DFT results

Mobile electrons in BiAgBa (space group P6_3/mmc) was studied in r2SCAN + SOC (remark: The undoped crystal's own electrons and holes change the coefficient by 10 μV/K or more up to 10¹⁹ per cm³ at 300 K, up to 10²⁰ at 600 K and up to 10²⁰ at 900 K, and the second set's often at heavier doping and lower temperature too. Those values hang on the overlap, and on giving electrons and holes the same relaxation time. r2SCAN can close a real gap), where its highest power factor over relaxation time (300 K) equals 15 ×10¹⁰ W/(m K² s), its highest power factor over relaxation time (600 K) equals 42 ×10¹⁰ W/(m K² s) and its highest power factor over relaxation time (900 K) equals 71 ×10¹⁰ W/(m K² s).
Within r2SCAN + SOC, positive charge carriers (holes) in Ca3SiO (space group Imma) (remark: The undoped crystal's own electrons and holes change the coefficient by 10 μV/K or more up to 10¹⁸ per cm³ at 600 K and up to 10¹⁹ at 900 K, and the second set's often at heavier doping and lower temperature too. Those values hang on the gap, and on giving electrons and holes the same relaxation time. r2SCAN usually makes a gap too narrow. HSE06 gives these bands a gap of 0.58 eV) is found to have a highest power factor over relaxation time (300 K) of 8.0 ×10¹⁰ W/(m K² s), a highest power factor over relaxation time (600 K) of 22 ×10¹⁰ W/(m K² s) and a highest power factor over relaxation time (900 K) of 39 ×10¹⁰ W/(m K² s).
Within r2SCAN + SOC, mobile electrons in HfInCuS4 (space group Imma) (remark: The undoped crystal's own electrons and holes change the coefficient by 10 μV/K or more up to 10¹⁸ per cm³ at 600 K and up to 10¹⁹ at 900 K, and the second set's often at heavier doping and lower temperature too. Those values hang on the gap, and on giving electrons and holes the same relaxation time. r2SCAN usually makes a gap too narrow. HSE06 gives these bands a gap of 1.29 eV) is found to have a highest power factor over relaxation time (with a coefficient of at least 100 microvolt per K, 300 K) of 2.4 ×10¹⁰ W/(m K² s), a highest power factor over relaxation time (with a coefficient of at least 100 microvolt per K, 600 K) of 8.2 ×10¹⁰ W/(m K² s) and a highest power factor over relaxation time (with a coefficient of at least 100 microvolt per K, 900 K) of 20 ×10¹⁰ W/(m K² s).
Positive charge carriers (holes) in CsLi2N3H6 (space group Cmcm) was studied in HSE06 + SOC, where its highest power factor over relaxation time (300 K) equals 7.6 ×10¹⁰ W/(m K² s), its highest power factor over relaxation time (600 K) equals 15 ×10¹⁰ W/(m K² s) and its highest power factor over relaxation time (900 K) equals 20 ×10¹⁰ W/(m K² s).
Within HSE06 + SOC, positive charge carriers (holes) in ramsdellite-type TiO2 is found to have a highest power factor over relaxation time (with a coefficient of at least 100 microvolt per K, 300 K) of 10 ×10¹⁰ W/(m K² s).
Positive charge carriers (holes) in ordered Mg0.5Zn0.5SiP2 (space group I-4) was studied in r2SCAN + SOC, where its highest power factor over relaxation time (with a coefficient of at least 100 microvolt per K, 300 K) equals 18 ×10¹⁰ W/(m K² s).
Within HSE06 + SOC, electrons in Ca2MgWO6 (space group P21/c) is found to have a highest power factor over relaxation time (300 K) of 11 ×10¹⁰ W/(m K² s), a highest power factor over relaxation time (600 K) of 21 ×10¹⁰ W/(m K² s) and a highest power factor over relaxation time (900 K) of 24 ×10¹⁰ W/(m K² s).
Within r2SCAN + SOC, holes in BaYZn3GaO7 (space group P63mc) is found to have a highest power factor over relaxation time (300 K) of 22 ×10¹⁰ W/(m K² s), a highest power factor over relaxation time (600 K) of 38 ×10¹⁰ W/(m K² s) and a highest power factor over relaxation time (900 K) of 43 ×10¹⁰ W/(m K² s).
Within r2SCAN + SOC, electrons in Bi3In5S12 (space group C2/m) is found to have a highest power factor over relaxation time (300 K) of 6.7 ×10¹⁰ W/(m K² s), a highest power factor over relaxation time (600 K) of 12 ×10¹⁰ W/(m K² s) and a highest power factor over relaxation time (900 K) of 16 ×10¹⁰ W/(m K² s).
Within HSE06 + SOC, mobile electrons in CdAg4Ge2S7 (space group Cc) is found to have a highest power factor over relaxation time (300 K) of 1.8 ×10¹⁰ W/(m K² s), a highest power factor over relaxation time (600 K) of 4.9 ×10¹⁰ W/(m K² s) and a highest power factor over relaxation time (900 K) of 8.4 ×10¹⁰ W/(m K² s).
Within HSE06 + SOC, mobile electrons in scotlandite (PbSO3) is found to have a highest power factor over relaxation time (with a coefficient of at least 100 microvolt per K, 300 K) of 11 ×10¹⁰ W/(m K² s).
Within r2SCAN + SOC, positive charge carriers (holes) in Ga2InAs3 (space group Cc) (remark: The undoped crystal's own electrons and holes change the coefficient by 10 μV/K or more up to 10¹⁸ per cm³ at 900 K, and the second set's often at heavier doping and lower temperature too. Those values hang on the gap, and on giving electrons and holes the same relaxation time. r2SCAN usually makes a gap too narrow. HSE06 gives these bands a gap of 0.91 eV) is found to have a highest power factor over relaxation time (300 K) of 7.9 ×10¹⁰ W/(m K² s), a highest power factor over relaxation time (600 K) of 28 ×10¹⁰ W/(m K² s) and a highest power factor over relaxation time (900 K) of 53 ×10¹⁰ W/(m K² s).
Electrons in IrAsS4 (space group C2/m) was studied in r2SCAN + SOC (remark: The undoped crystal's own electrons and holes change the coefficient by 10 μV/K or more up to 10¹⁹ per cm³ at 600 K and up to 10¹⁹ at 900 K, and the second set's often at heavier doping and lower temperature too. Those values hang on the gap, and on giving electrons and holes the same relaxation time. r2SCAN usually makes a gap too narrow. HSE06 gives these bands a gap of 0.91 eV), where its highest power factor over relaxation time (300 K) equals 5.4 ×10¹⁰ W/(m K² s), its highest power factor over relaxation time (600 K) equals 16 ×10¹⁰ W/(m K² s) and its highest power factor over relaxation time (900 K) equals 28 ×10¹⁰ W/(m K² s).
Electrons in MgAl2O4 (space group Cmcm) was studied in HSE06 + SOC, where its highest power factor over relaxation time (300 K) equals 2.5 ×10¹⁰ W/(m K² s), its highest power factor over relaxation time (600 K) equals 7.1 ×10¹⁰ W/(m K² s) and its highest power factor over relaxation time (900 K) equals 13 ×10¹⁰ W/(m K² s).
Holes in Ba3Ga2Sb4 (space group C2/m) was studied in r2SCAN + SOC (remark: The undoped crystal's own electrons and holes change the coefficient by 10 μV/K or more up to 10²⁰ per cm³ at 300 K, up to 10²¹ at 600 K and up to 10²¹ at 900 K, and the second set's often at heavier doping and lower temperature too. Those values, of which some even have their sign reversed, hang on the overlap, and on giving electrons and holes the same relaxation time. r2SCAN can close a real gap. HSE06 gives these bands no gap), where its highest power factor over relaxation time (300 K) equals 5.8 ×10¹⁰ W/(m K² s), its highest power factor over relaxation time (600 K) equals 9.0 ×10¹⁰ W/(m K² s) and its highest power factor over relaxation time (900 K) equals 6.3 ×10¹⁰ W/(m K² s).
Within r2SCAN + SOC, mobile electrons in hexagonal InYO3 (space group P6_3cm) is found to have a highest power factor over relaxation time (300 K) of 2.5 ×10¹⁰ W/(m K² s), a highest power factor over relaxation time (600 K) of 7.4 ×10¹⁰ W/(m K² s) and a highest power factor over relaxation time (900 K) of 13 ×10¹⁰ W/(m K² s).
Within r2SCAN + SOC, holes in InIrSe3 (space group R-3) (remark: The undoped crystal's own electrons and holes change the coefficient by 10 μV/K or more up to 10¹⁸ per cm³ at 300 K, up to 10²⁰ at 600 K and up to 10²⁰ at 900 K, and the second set's often at heavier doping and lower temperature too. Those values, of which some even have their sign reversed, hang on the gap, and on giving electrons and holes the same relaxation time. r2SCAN usually makes a gap too narrow. HSE06 gives these bands a gap of 0.73 eV) is found to have a highest power factor over relaxation time (300 K) of 28 ×10¹⁰ W/(m K² s), a highest power factor over relaxation time (600 K) of 37 ×10¹⁰ W/(m K² s) and a highest power factor over relaxation time (900 K) of 36 ×10¹⁰ W/(m K² s).
Within r2SCAN + SOC, mobile electrons in Bi2SrO4 (space group R-3m) is found to have a highest power factor over relaxation time (300 K) of 19 ×10¹⁰ W/(m K² s), a highest power factor over relaxation time (600 K) of 36 ×10¹⁰ W/(m K² s) and a highest power factor over relaxation time (900 K) of 46 ×10¹⁰ W/(m K² s).
Within HSE06 + SOC, mobile electrons in ZnYF5 (space group C2/c) is found to have a highest power factor over relaxation time (300 K) of 3.2 ×10¹⁰ W/(m K² s), a highest power factor over relaxation time (600 K) of 8.8 ×10¹⁰ W/(m K² s) and a highest power factor over relaxation time (900 K) of 16 ×10¹⁰ W/(m K² s).
Mobile electrons in tetragonal WO3 (space group P4/ncc) was studied in r2SCAN + SOC, where its highest power factor over relaxation time (300 K) equals 14 ×10¹⁰ W/(m K² s), its highest power factor over relaxation time (600 K) equals 28 ×10¹⁰ W/(m K² s) and its highest power factor over relaxation time (900 K) equals 40 ×10¹⁰ W/(m K² s).
Mobile electrons in beta-Ga2Se3 (space group Cc) was studied in r2SCAN + SOC, where its highest power factor over relaxation time (300 K) equals 6.5 ×10¹⁰ W/(m K² s), its highest power factor over relaxation time (600 K) equals 20 ×10¹⁰ W/(m K² s) and its highest power factor over relaxation time (900 K) equals 37 ×10¹⁰ W/(m K² s).
Within HSE06 + SOC, electrons in ilmenite-type ZnSiO3 (space group R-3) is found to have a highest power factor over relaxation time (300 K) of 2.5 ×10¹⁰ W/(m K² s), a highest power factor over relaxation time (600 K) of 7.0 ×10¹⁰ W/(m K² s) and a highest power factor over relaxation time (900 K) of 13 ×10¹⁰ W/(m K² s).
Positive charge carriers (holes) in thortveitite-type Ca2As2O7 (space group C2/m) was studied in HSE06 + SOC, where its highest power factor over relaxation time (300 K) equals 17 ×10¹⁰ W/(m K² s), its highest power factor over relaxation time (600 K) equals 25 ×10¹⁰ W/(m K² s) and its highest power factor over relaxation time (900 K) equals 25 ×10¹⁰ W/(m K² s).
Within r2SCAN + SOC, positive charge carriers (holes) in MgGe2Se3 (space group Immm) (remark: The undoped crystal's own electrons and holes change the coefficient by 10 μV/K or more up to 10¹⁹ per cm³ at 900 K, and the second set's often at heavier doping and lower temperature too. Those values hang on the gap, and on giving electrons and holes the same relaxation time. r2SCAN usually makes a gap too narrow. HSE06 gives these bands a gap of 0.88 eV) is found to have a highest power factor over relaxation time (300 K) of 15 ×10¹⁰ W/(m K² s), a highest power factor over relaxation time (600 K) of 43 ×10¹⁰ W/(m K² s) and a highest power factor over relaxation time (900 K) of 73 ×10¹⁰ W/(m K² s).
Holes in Zr2N2Se (space group P63/mmc) was studied in r2SCAN + SOC (remark: The undoped crystal's own electrons and holes change the coefficient by 10 μV/K or more up to 10¹⁸ per cm³ at 600 K and up to 10¹⁹ at 900 K, and the second set's often at heavier doping and lower temperature too. Those values hang on the gap, and on giving electrons and holes the same relaxation time. r2SCAN usually makes a gap too narrow), where its highest power factor over relaxation time (with a coefficient of at least 100 microvolt per K, 300 K) equals 4.3 ×10¹⁰ W/(m K² s).
Within HSE06 + SOC, positive charge carriers (holes) in TaScS4 (space group P2/m) is found to have a highest power factor over relaxation time (300 K) of 13 ×10¹⁰ W/(m K² s), a highest power factor over relaxation time (600 K) of 34 ×10¹⁰ W/(m K² s) and a highest power factor over relaxation time (900 K) of 58 ×10¹⁰ W/(m K² s).
Within HSE06 + SOC, positive charge carriers (holes) in ThCr2Si2-type Zn2BaP2 is found to have a highest power factor over relaxation time (with a coefficient of at least 100 microvolt per K, 300 K) of 3.2 ×10¹⁰ W/(m K² s) and a highest power factor over relaxation time (with a coefficient of at least 100 microvolt per K, 600 K) of 33 ×10¹⁰ W/(m K² s).
Positive charge carriers (holes) in In2Mg3F8 (space group C2/m) was studied in HSE06 + SOC, where its highest power factor over relaxation time (300 K) equals 7.6 ×10¹⁰ W/(m K² s), its highest power factor over relaxation time (600 K) equals 17 ×10¹⁰ W/(m K² s) and its highest power factor over relaxation time (900 K) equals 24 ×10¹⁰ W/(m K² s).
Within HSE06 + SOC, mobile electrons in NaSH (space group P2_1/m) is found to have a highest power factor over relaxation time (300 K) of 3.0 ×10¹⁰ W/(m K² s), a highest power factor over relaxation time (600 K) of 11 ×10¹⁰ W/(m K² s) and a highest power factor over relaxation time (900 K) of 22 ×10¹⁰ W/(m K² s).
Mobile electrons in Te (space group R-3) was studied in r2SCAN + SOC (remark: The undoped crystal's own electrons and holes change the coefficient by 10 μV/K or more up to 10¹⁸ per cm³ at 600 K and up to 10²⁰ at 900 K, and the second set's often at heavier doping and lower temperature too. Those values, of which some even have their sign reversed, hang on the gap, and on giving electrons and holes the same relaxation time. r2SCAN usually makes a gap too narrow. HSE06 gives these bands a gap of 0.77 eV), where its highest power factor over relaxation time (300 K) equals 41 ×10¹⁰ W/(m K² s), its highest power factor over relaxation time (600 K) equals 96 ×10¹⁰ W/(m K² s) and its highest power factor over relaxation time (900 K) equals 130 ×10¹⁰ W/(m K² s).
Positive charge carriers (holes) in ordered Ba0.5Sr0.5O (space group R-3m) was studied in HSE06 + SOC, where its highest power factor over relaxation time (300 K) equals 49 ×10¹⁰ W/(m K² s), its highest power factor over relaxation time (600 K) equals 96 ×10¹⁰ W/(m K² s) and its highest power factor over relaxation time (900 K) equals 110 ×10¹⁰ W/(m K² s).
Mobile electrons in NbS3-I was studied in r2SCAN + SOC (remark: The undoped crystal's own electrons and holes change the coefficient by 10 μV/K or more up to 10¹⁹ per cm³ at 600 K and up to 10²⁰ at 900 K, and the second set's often at heavier doping and lower temperature too. Those values hang on the gap, and on giving electrons and holes the same relaxation time. r2SCAN usually makes a gap too narrow. HSE06 gives these bands a gap of 1.09 eV), where its highest power factor over relaxation time (with a coefficient of at least 100 microvolt per K, 300 K) equals 8.4 ×10¹⁰ W/(m K² s).